1. O3-NaRhO2 in R-3m, ε_biax = +3% in the (0001) plane, all other strains zero: GGA-PBEsol avg. NN distance rNN 2.179 Å, minimum distance from O to its nearest neighbors 2.091 Å, maximum first-shell bond length around oxygen 2.091 Å
2. B2 NiAl (110), slab thickness = 10.2 Å: GGA-PBE avg. NN distance rNN 2.464 Å, distance between the top and bottom atomic planes of the slab 8.314 Å, min. internuclear distance 2.420 Å
3. BaZnSeTe in R3m, fixed SrZnSeTe cell: GGA-PBEsol avg. NN distance rNN 2.854 Å, mean distance d_avg of the 6 nearest atoms from the Ba site 3.223 Å
4. chalcopyrite CdGeAs2 (110), slab thickness = 4.3 Å: r²SCAN avg. NN distance rNN 2.414 Å, distance between the top and bottom atomic planes of the slab 3.244 Å, min. internuclear distance 2.345 Å
5. PdAgSn2 in P-3m1, on the lattice of PdNiSn2: GGA-PBEsol avg. NN distance rNN 2.622 Å, mean distance d_avg of the 8 nearest atoms from the Ag site 2.682 Å
6. LuCu2Si2 in I4/mmm, on the lattice of CaCu2Si2: GGA-PBEsol avg. NN distance rNN 2.498 Å, mean distance d_avg of the 16 nearest atoms from the Lu site 3.114 Å
7. antiperovskite Co3AlC, [110]–[001] shear strain: +3%: GGA-PBEsol avg. NN distance rNN 1.987 Å, minimum distance from C to its nearest neighbors 1.840 Å, maximum first-shell bond length around carbon 1.840 Å
8. Hf4N3 in I4/mmm, (100) surface, 6.8 Å film: GGA-PBE avg. NN distance rNN 2.208 Å, distance between the top and bottom atomic planes of the slab 4.861 Å, min. internuclear distance 2.139 Å
9. MnCo (11-20) in P-6m2, slab thickness = 3.7 Å: GGA-PBEsol (remark: doubtful) avg. NN distance rNN 2.220 Å, distance between the top and bottom atomic planes of the slab 2.273 Å, min. internuclear distance 2.085 Å
10. CaCl2 in Fm-3m, fixed SrCl2 cell: GGA-PBEsol avg. NN distance rNN 2.990 Å, mean distance d_avg of the 8 nearest atoms from the Ca site 2.990 Å
11. rocksalt PbSe (001) in Fm-3m, slab thickness = 15.2 Å: GGA-PBEsol avg. NN distance rNN 2.936 Å, distance between the top and bottom atomic planes of the slab 12.09 Å, min. internuclear distance 2.886 Å
12. GaBNP in P3m1, fixed InBNP cell: GGA-PBEsol avg. NN distance rNN 1.845 Å, mean distance d_avg of the 3 nearest atoms from the Ga site 2.061 Å
13. L12 Ag3Au in Pm-3m, on the lattice of Ag3In: GGA-PBEsol avg. NN distance rNN 2.926 Å, mean distance d_avg of the 12 nearest atoms from the Au site 2.926 Å
14. NbWGe4 in P4/mmm, fixed VWGe4 cell: GGA-PBEsol avg. NN distance rNN 2.673 Å, mean distance d_avg of the 10 nearest atoms from the Nb site 2.698 Å
15. Hf3WAl2C2 in P3m1, fixed Ti3WAl2C2 cell: GGA-PBEsol avg. NN distance rNN 2.283 Å, mean distance d_avg of the 3 nearest atoms from the Hf site 2.157 Å
16. AlP in F-43m, fixed AlAs cell: GGA-PBEsol avg. NN distance rNN 2.459 Å, mean distance d_avg of the 4 nearest atoms from the P site 2.459 Å